DFT results

## BiSiTe3 (R-3), (01-15) surface, ending in Te over Te, Bi, Si and Te
r2SCAN+rVV10 results
outward relaxation of surface Te atoms relative to the slab center: -0.05 Å

## Zr4BN2 (Cmcm), (100) surface, ending in Zr4BN2 over Zr4BN2
DFT-r2SCAN results
outward relaxation of surface B atoms relative to the slab center: -0.29 Å
outward relaxation of surface N atoms relative to the slab center: -0.18 Å

## YCr₂Si₂(101) (I4/mmm, #139), outermost layer half a layer of Y, subsurface Cr
DFT-r2SCAN results
outward relaxation of surface Y atoms relative to the slab center: -0.26 Å

## CaHf₄S₈(0001) (R-3m, #166), outermost layer half a layer of Ca, subsurface 4 S
DFT-r2SCAN results
outward relaxation of surface Ca atoms relative to the slab center: -0.35 Å

## Nb3In (Pm-3n), (211) surface, ending in Nb over NbIn
DFT-r2SCAN results
outward relaxation of surface Nb atoms relative to the slab center: -0.33 Å

## CaNbF₇(11-1) (P2₁/m, #11), outermost layer F, subsurface 3 F
DFT-r2SCAN results
outward relaxation of surface F atoms relative to the slab center: 0.18 Å

## Ga₂GeO₅(101) (Pnnm, #58), outermost layer O, subsurface O and GaGe
DFT-r2SCAN results
outward relaxation of surface O atoms relative to the slab center: 0.08 Å

## orthorhombic potassium cadmium fluoride(100), outermost layer 2 F, subsurface K
DFT-r2SCAN results
outward relaxation of surface F atoms relative to the slab center: -0.32 Å

## triclinic magnesium pyroborate(10-1), outermost layer O, subsurface Mg
DFT-r2SCAN results
outward relaxation of surface O atoms relative to the slab center: -0.12 Å

## Sr3Zn2In4 (C2/m), (100) surface, ending in half a plane of Sr over In
DFT-r2SCAN results
outward relaxation of surface Sr atoms relative to the slab center: -0.27 Å

## Pd₇Ga₃(010) (C2/m, #12), outermost layer Pd₇Ga₃, subsurface Pd₇Ga₃
DFT-r2SCAN results
outward relaxation of surface Pd atoms relative to the slab center: -0.04 Å

## In₂TiO₃(100) (Pnma, #62), outermost layer O, subsurface O and In
r2SCAN+U results
outward relaxation of surface O atoms relative to the slab center: -0.01 Å

## Sr₂NBr (strontium nitride bromide) (R-3m, #166), (0001) face, outermost layer half a layer of Br, subsurface Sr
DFT-r2SCAN results
outward relaxation of surface Br atoms relative to the slab center: -0.18 Å

## podlesnoite (BaCa₂(CO₃)₂F₂), (100) face, outermost layer half a layer of BaF₂, subsurface CaO
DFT-r2SCAN results
outward relaxation of surface Ba atoms relative to the slab center: -0.18 Å
outward relaxation of surface F atoms relative to the slab center: 0.05 Å

## Fe2O3 (Pna21), (120) surface, ending in O (out of Fe2O4) over half a plane of O, half a plane of Fe2O2, half a plane of Fe4O4, half a plane of Fe2O2, half a plane of O, Fe, Fe2O3 (out of Fe2O4) and O
r2SCAN+U results
outward relaxation of surface O atoms relative to the slab center: -0.08 Å

## Y₆IrI₁₀(010) (P-1, #2), outermost layer I, subsurface I and Y
r2SCAN+rVV10 results
outward relaxation of surface I atoms relative to the slab center: 0.04 Å